{"formula": "rhombohedral indium lutetium aluminum sulfide (In₂LuAlS₆)", "sg": "#146", "xc": "HSE06", "cell volume (hexagonal axes, Z = 3) [Å³]": 637.1}
{"formula": "hexagonal aluminum niobium nitride (AlNbN₂)", "sg": "#194", "xc": "r²SCAN+rVV10", "cell volume [Å³]": 75.28, "number of formula units Z": 2}
{"formula": "trigonal lead platinum iodide (PbPtI₆)", "sg": "#149", "xc": "optB86b-vdW", "cell volume (Z = 1) [Å³]": 328.9}
{"formula": "tetragonal Co-Ni compound CoNi₅", "sg": "#123", "xc": "MEAM (force field)", "cell volume [Å³]": 65.68, "number of atoms in the cell": 6}
{"formula": "tetragonal CsCaH₂F", "sg": "#123", "xc": "r²SCAN+D3(BJ)-ATM", "cell volume [Å³]": 93.71, "number of atoms in the cell": 5, "volume per atom [Å³]": 18.74}
{"formula": "YGe2", "sg": "I4/mmm", "xc": "PBEsol", "cell volume (6 atoms) [Å³]": 122.0, "volume per atom [Å³]": 20.33}
{"formula": "Zr4ON3", "sg": "Cmmm", "xc": "r²SCAN", "cell volume (Z = 2) [Å³]": 193.8}
{"formula": "orthorhombic barium lanthanum silver silicide (BaLaAgSi₃)", "sg": "#69", "xc": "r²SCAN", "cell volume (Z = 8) [Å³]": 1173, "volume per atom [Å³]": 24.44}